Simulation summary

At the r²SCAN level, Mg2VO3(PO4) [Cm] (remark: signs depend on the cell's orientation) shows a piezoelectric modulus e11 of 1.95 C/m2, a piezoelectric modulus e12 of -0.20 C/m2, a piezoelectric modulus e13 of -0.04 C/m2, a piezoelectric modulus e15 of -0.62 C/m2, a piezoelectric modulus e24 of -0.01 C/m2 and a piezoelectric modulus e26 of 0.09 C/m2.

At the r²SCAN and HSE06 level, Al2MnSeS3 [P1] (remark: signs depend on the cell's orientation) shows a piezoelectric modulus e11 of -0.01 C/m2, a piezoelectric modulus e12 of -0.01 C/m2, a piezoelectric modulus e13 of -0.02 C/m2, a piezoelectric modulus e14 of 0.13 C/m2, a piezoelectric modulus e15 of -0.02 C/m2 and a piezoelectric modulus e16 of 0.00 C/m2.

According to r²SCAN, GaAl2P3O12 [C2] (remark: signs depend on the cell's orientation) has a piezoelectric modulus e34 of -0.01 C/m2 and a piezoelectric modulus e36 of 0.00 C/m2.

At the r²SCAN level, SrAl12O19 [P63mc] (remark: signs depend on the cell's orientation) shows a piezoelectric modulus e15 of -0.04 C/m2, a piezoelectric modulus e31 of -0.04 C/m2 and a piezoelectric modulus e33 of 1.07 C/m2.

According to r²SCAN and PBEsol+U, CoGa2Se4 [I-4] (remark: signs depend on the cell's orientation) has a piezoelectric modulus e14 of 0.06 C/m2, a piezoelectric modulus e15 of 0.08 C/m2, a piezoelectric modulus e31 of 0.04 C/m2 and a piezoelectric modulus e36 of 0.02 C/m2.

According to r²SCAN, Na3BeAlSi2O8 [P21212] (remark: signs depend on the cell's orientation) has a piezoelectric modulus e14 of -0.07 C/m2, a piezoelectric modulus e25 of 0.05 C/m2 and a piezoelectric modulus e36 of -0.03 C/m2.

At the r²SCAN level, Al3Na4Ge3O12Br sodalite (remark: signs depend on the cell's orientation) shows a piezoelectric modulus e14 of 0.23 C/m2.

At the r²SCAN level, Al2MgCa4Si3O14 [P1] (remark: signs depend on the cell's orientation) shows a piezoelectric modulus e11 of -0.10 C/m2, a piezoelectric modulus e12 of 0.09 C/m2, a piezoelectric modulus e13 of 0.07 C/m2, a piezoelectric modulus e14 of -0.19 C/m2, a piezoelectric modulus e15 of 0.04 C/m2 and a piezoelectric modulus e16 of -0.02 C/m2.